rhombohedral CaScSeTe (#160) (on the lattice of CaYTeSe) was studied in r2SCAN, where its phonon resistivity ρ_ph perpendicular to c at T = 300 K equals 54.12 micro-ohm cm, its ρ_ph(300 K) along c equals 91.45 micro-ohm cm, its e-ph coupling constant equals 0.469 and its conduction-electron mean free path at 300 K equals 3.507 nm. Within r2SCAN+U, orthorhombic Bi₃CoO₆ (#36) is found to have a volume per atom of 15.4 A^3/atom.